Computed values

We ran r2SCAN on ZrAl4C4 in P-3m1 and found that its a-axis plasma energy is 2.2 eV and its Drude plasma energy ħω_p in the c direction is 0.28 eV.

When MnCo2Pt8 in C2/m is calculated with r2SCAN, the Mn 3d electron count per atom (filled states) is 5.5, the centroid of the occupied Mn 3d PDOS (E<sub>F</sub> = 0) is -2.88 eV, the Co 3d electron count per atom (filled states) is 7.6, the centroid of the occupied Co 3d PDOS (E<sub>F</sub> = 0) is -2.80 eV, the Pt 5d electron count per atom (filled states) is 9.0 and the centroid of the occupied Pt 5d PDOS (E<sub>F</sub> = 0) is -3.50 eV.

We ran r2SCAN on Y<sub>2</sub>RuZn<sub>2</sub> in #12 and found that its intraband plasma frequency is 3.14 eV, its Fermi velocity v<sub>F</sub> (rms) is 3.33 ×10⁵ m/s, its ρ·λ is 17.8 ×10⁻¹⁶ Ω m², its ω<sub>p</sub>,min is 2.55 eV, its maximum Drude plasma frequency is 3.82 eV and its ρ<sub>0λ</sub> along the best axis is 12.6 ×10⁻¹⁶ Ω m².

When CrRhPtPd in #99 is calculated with r2SCAN+rVV10 (remark: doubtful: it includes the strain energy of another functional's geometry), the formation enthalpy is -0.21 eV/atom.

When BiAlPAs in P-4m2 is calculated with PBEsol, the lowest ω<sub>opt</sub>(Γ) (< 0 if imaginary) is -70.09 cm-1.

We ran r2SCAN+rVV10 on K(110) bonded to baddeleyite-type ZrO<sub>2</sub>(−111) (remark: this method failed a lab check: a work of adhesion's change between two substrates) and found that its interfacial work of separation is 0.49 J/m², its adhesion work (no more than twice the surface energy of the metal) is 0.26 J/m² and its contact angle is 0 deg.

When BaCa<sub>2</sub>LaRu in #123 is calculated with r2SCAN, the C11 is 46.7 GPa, the C12 is 9.9 GPa, the C13 is 20.3 GPa, the C33 is 79.1 GPa, the C44 is 18.9 GPa and the C66 is 8.0 GPa.

When KPrGeS<sub>4</sub> in #4 is calculated with r2SCAN+rVV10 shifted to the HSE06 gap, the zero-frequency electronic refractive index is 2.21, the electronic dielectric constant is 4.88, the real refractive index (589 nm) is 2.30, the birefringence in the long-wavelength limit is 0.084, the birefringence at a wavelength of 589 nm is 0.103 and the V<sub>d</sub> is 18.

When K<sub>2</sub>HgAuCl<sub>6</sub> in #12 is calculated with r2SCAN+rVV10, the magnitude of the Au spin magnetic moment with spin-orbit coupling is 0.38 Bohr magnetons.

We ran r2SCAN+rVV10 on VW<sub>7</sub>Se<sub>16</sub> in #187 and found that its mean atomic volume is 20.5 Å³ per atom.

When Pb<sub>3</sub>SnI<sub>2</sub>Br<sub>6</sub> in #12 is calculated with r2SCAN+rVV10, the mean atomic volume is 38.0 Å³ per atom.

We ran r2SCAN on HfPd3Pt4 in Immm and found that its electronic DOS at the Fermi energy is 0.60 per eV per atom.

We ran r2SCAN+rVV10 on Li<sub>2</sub>CaRh<sub>2</sub>Ga<sub>2</sub> in #166 and found that its mass per unit volume is 5.54 g/cm3, its E<sub>compound</sub> − E<sub>competing</sub> phases is 114 meV/atom, its crystal binding energy relative to isolated atoms is 3.78 eV/atom and its total DOS at the Fermi energy is 0.39 per eV per atom.

We ran PET-OMAD-S (machine-learned potential) on Mg3ZnSe4 in P-43m and found that its modulus of rigidity (Hill average) is 15.55 GPa, its aggregate Young's modulus Y (VRH) is 42.22 GPa, its elastic constant C<sub>11</sub> is 61.64 GPa, its elastic constant C<sub>12</sub> is 43.23 GPa, its elastic constant C<sub>44</sub> is 22.10 GPa and its Hill-averaged Poisson ratio is 0.357.

We ran r2SCAN on V6GaSi in Pm-3 and found that its real part of the relative permittivity at 633 nm is 0.28 and its imaginary permittivity ε″ at 633 nm is 30.

When SrTb<sub>2</sub>O<sub>4</sub> in #62 (for T = 600 K) is calculated with r2SCAN, the median mean free path of heat-carrying phonons is 11 nm, the median phonon group velocity (heat-carrying modes) is 2.6 km s⁻¹ and the τ<sub>median</sub> of heat-conducting phonons is 3.6 ps.

When Y<sub>2</sub>Pt<sub>3</sub>Si in #14 is calculated with r2SCAN, the E<sub>compound</sub> − E<sub>competing</sub> phases is 37 meV/atom and the total DOS at the Fermi energy is 0.43 per eV per atom.

We ran r2SCAN on YMgGe in Pnma (remark: metallic, and in good metals electrons carry most of the heat) and found that its K/μ is 1.39, its compressional wave velocity is 5.45 km s⁻¹, its shear sound velocity is 3.30 km s⁻¹, its Debye-averaged speed of sound is 3.65 km s⁻¹, its Debye temperature T<sub>D</sub> is 387 K and its lower limit of lattice thermal conductivity is 0.85 W m⁻¹ K⁻¹.

When Li<sub>2</sub>CaOTe in #123 (at the lattice parameters of Li<sub>2</sub>CaOSe) is calculated with HSE12s, the calculated band gap is 2.42 eV.

We ran r2SCAN+rVV10 on La<sub>2</sub>GeS in #141 and found that its electronic DOS at the Fermi energy is 0.21 per eV per atom.

When the Sb<sub>Sn</sub> defect in Ag<sub>2</sub>ZnSnTe<sub>4</sub> in #82 is calculated with r2SCAN+rVV10 with HSE06 band edges, the PL band width W(300 K) for electron capture by the +1 state is 0.20 eV.

We ran r2SCAN on In<sub>3</sub>Se<sub>2</sub>S<sub>2</sub> in #12 (remark: metallic, and in good metals electrons carry most of the heat) and found that its K/μ is 1.67, its compressional wave velocity is 3.96 km s⁻¹, its shear sound velocity is 2.28 km s⁻¹, its Debye-averaged speed of sound is 2.53 km s⁻¹, its Debye temperature T<sub>D</sub> is 262 K and its lower limit of lattice thermal conductivity is 0.57 W m⁻¹ K⁻¹.

When InPSe3S in P1, No. 1 (at 600 kelvin) is calculated with r2SCAN+rVV10, the a-axis lattice thermal conductivity is 1.0 W m⁻¹ K⁻¹, the κ<sub>L</sub> along b is 0.99 W m⁻¹ K⁻¹ and the lattice thermal conductivity along the c axis is 1.1 W m⁻¹ K⁻¹.

We ran r2SCAN on VMoPt4 in P4/mmm and found that its magnetic moment per atom is 0.00 μB per atom.

When MgNi2Ga3 in Cmcm is calculated with r2SCAN, the shortest Ni–Ga bond length is 2.40 angstrom and the shortest Mg–Ni bond length is 2.72 angstrom.

When Zr3Ru2NiGa3 in P-62m is calculated with r2SCAN, the mean atomic volume is 16.4 Å³ per atom.

When a film of YCu<sub>5</sub>(0001) on ZnTe(110) is calculated with r2SCAN+rVV10 (remark: this method failed a lab check: work of separation), the interfacial work of separation is 1.40 J/m².

We ran HSE06 on the Al<sub>Ge</sub>-Vac<sub>O</sub> associate in rutile germanium oxide in #136 and found that its net spin magnetic moment m<sub>s</sub> at defect charge +1 is 0 Bohr magnetons and its net spin magnetic moment m<sub>s</sub> at defect charge -1 is 0 Bohr magnetons.

When Sc4OsHg3 in P4/mmm is calculated with r2SCAN, the lightness in the CIE L*a*b* color space is 75, the redness (a*) is 0.00, the color parameter b* is 2 and the chroma in the CIE L*a*b* colour space is 2.

We ran r2SCAN on melilite-type Ba<sub>2</sub>ZnGe<sub>2</sub>OS<sub>6</sub> and found that its powder SHG coefficient is 1.16 pm/V, its d<sub>max</sub> for E(2ω) ∥ E(ω) is 1.59 pm/V and its Miller's delta is 0.029 pm/V.

We ran r2SCAN+SOC on Cs2HgBr4 in Pnma and found that its SOC-induced valence-band spin splitting is 0.00 meV, its linear spin-splitting coefficient for holes is 0.00 eV Å, its SOC-induced conduction-band spin splitting is 0.00 meV and its coefficient α of the linear-in-k spin splitting in the conduction band is 0.00 eV Å.

When holes in α-uranium oxide tetrafluoride is calculated with r2SCAN+SOC (remark: The holes are so heavy that they may hop rather than move in bands, which the calculation assumes), the thermopower S with 1e+18 carriers/cm³ at 300 K is 832 μV/K, the thermopower S with 1e+19 carriers/cm³ at 300 K is 634 μV/K, the thermopower S with 1e+20 carriers/cm³ at 300 K is 435 μV/K and the thermopower S with 1e+21 carriers/cm³ at 300 K is 237 μV/K.